Calculated properties

Compound, Space group, Method, Result
Cd2SnGeAs4, I-4, HSE06+SOC, effective mass of electrons 0.04 m_0
calcium metagermanate garnet, -, r2SCAN with independent particles and HSE06's gap, Abbe number (ν_d) 48.2; polarization-dependent absorption edge shift 0.06 eV; independent-particle electronic dielectric constant 3.24; absorption coefficient at 589 nm 0.00 per μm
ScRhO₃, "P2₁/c, no. 14", r2SCAN meta-GGA, ΔE_hull 2 meV atom⁻¹; cohesive energy per atom 5.97 eV/atom; mass density 6.22 g cm⁻³
La₃BiMn₈O₂₀, "Pm, no. 6", r2SCAN+U, effective mass of electrons 5.90 m_0
Ti₇O₆N₂, "Fm3̄m, no. 225", r2SCAN meta-GGA, net magnetic moment μ 0.00 μB per atom
Pd₂AuAl₃, "P4/mmm, no. 123", r2SCAN meta-GGA, DOS(E_F) (with SOC) 0.25 per eV per atom
LaPt₄In₆, "I4̄2m, no. 121", r2SCAN meta-GGA, worst-axis ρ_0λ 58.8 ×10⁻¹⁶ Ω m²
K₂Fe(CO₃)₂, "C2/m, no. 12", r2SCAN+U, electron effective mass m_e* along the b direction 2.4 m_0; m_e* at 10° from c 21 m_0